First-principles data

Au2Ag9Pd [P4/mmm]; r²SCAN; E_hull 0.0 meV atom⁻¹; cohesive energy per atom 3.13 eV atom⁻¹; total density of states (TDOS) at EF 0.21 per eV per atom; Sommerfeld parameter γ from the bare DOS at EF 6.0 mJ/(mol K²); crystal density 11.93 g cm⁻³; energy of formation including the spin-orbit interaction -0.065 eV atom⁻¹
ordered Ta0.5Nb0.5Pt [Cmmm]; r²SCAN; E_hull 8 meV atom⁻¹; cohesive energy per atom 7.14 eV atom⁻¹; total density of states (TDOS) at EF 0.54 per eV per atom; Sommerfeld parameter γ from the bare DOS at EF 2.52 mJ/(mol K²); crystal density 17.08 g cm⁻³; energy of formation including the spin-orbit interaction -0.699 eV atom⁻¹
Ba2Co2ClF7 [P21/m]; r²SCAN+U; S_vib at 50 K 35 J/(mol K); S_vib at 100 K 113 J/(mol K); S_vib at 200 K 252 J/(mol K); S_vib at 298 K 354 J/(mol K); S_vib at 600 K 552 J/(mol K); S_vib at 1000 K 702 J/(mol K)
TiSnNbO6 [P-31c]; r²SCAN+U; E_hull 108 meV atom⁻¹; total density of states (TDOS) at EF 0.20 per eV per atom; Sommerfeld parameter γ from the bare DOS at EF 4.32 mJ/(mol K²); crystal density 5.71 g cm⁻³; energy of formation including the spin-orbit interaction -2.660 eV atom⁻¹